Calculated properties

RuSnBa$_{2}$O$_{6}$ [P4/mmm] | GGA-PBE (remark: another spin order may be lower) | magnetic moment 2.17 μB/formula unit
PbCo$_{2}$Mn [Fm-3m] | WC | magnetic moment 5.12 μB/formula unit
FeCrAs [P-62m] | r2SCAN meta-GGA | magnetic moment 1.14 μB/formula unit
K2Cu2GeSe4 [Ibam] | r²SCAN+rVV10 | magnetic moment 0.00 μB/formula unit
AlMnCu$_{2}$ Heusler alloy | HSE06 hybrid DFT | magnetic moment 4.15 μB/formula unit
CsBaTi5NbBi4Sb4 [Fmm2] | r²SCAN+rVV10 | magnetic moment 0.00 μB/formula unit
Al2SiO5 [Pnnm] | r2SCAN meta-GGA | magnetic moment 0.00 μB/formula unit
Mo$_{5}$Ge$_{3}$ [P6$_{3}$/mcm] | GGA-PBEsol | magnetic moment 0.00 μB/formula unit
Mo$_{4}$AlS$_{8}$ [R3m] | r2SCAN meta-GGA | magnetic moment 1.00 μB/formula unit
NiIr$_{3}$Fe$_{4}$ [I4/mmm] | GGA-PBEsol (remark: not the ground state) | magnetic moment 9.12 μB/formula unit
CrMoC2 [P4/mmm] | LAK (remark: another spin order may be lower) | magnetic moment 2.08 μB/formula unit
HgAsP [I2$_{1}$2$_{1}$2$_{1}$] | r2SCAN meta-GGA | magnetic moment 0.00 μB/formula unit
Y16MnGa15O48 [Pm] | r²SCANh (remark: the magnetic order is undecided) | magnetic moment 4.0 μB/formula unit
GaMn$_{3}$ [Pmm2] | GGA-PBEsol (remark: doubtful; another spin order may be lower) | magnetic moment 1.27 μB/formula unit
AlB [Im-3] | r2SCAN meta-GGA | magnetic moment 0.00 μB/formula unit
AuTm$_{3}$C [Pm-3m] | r2SCAN meta-GGA (remark: 4f moments left out) | magnetic moment 1.13 μB/formula unit
FeCo [P2$_{1}$/m] | TPSS | magnetic moment 4.43 μB/formula unit
Mn$_{2}$Tl$_{3}$LiBr$_{9}$ [P-3m1] | r²SCAN+U+rVV10 | magnetic moment 9.0 μB/formula unit
Mg$_{5}$I$_{2}$O$_{12}$ [R-3] | r2SCAN meta-GGA | magnetic moment 0.00 μB/formula unit
Zn$_{6}$Mn [Cmmm] | DFT-LDA (remark: another spin order may be lower) | magnetic moment 2.46 μB/formula unit
Al$_{7}$Ga$_{16}$In$_{8}$BiO$_{48}$ [C2] | HSEsol | magnetic moment 0.00 μB/formula unit
nickel tantalate (NiTa$_{2}$O$_{6}$) [P4$_{2}$/mnm] | LDA+U (remark: other calculations of this phase find no net moment) | magnetic moment 2.00 μB/formula unit
Zr3Pd5 [P4/nmm] | r2SCAN meta-GGA | magnetic moment 0.00 μB/formula unit
Be$_{3}$HgTe$_{4}$ [P6$_{3}$mc] | r2SCAN meta-GGA | magnetic moment 0.00 μB/formula unit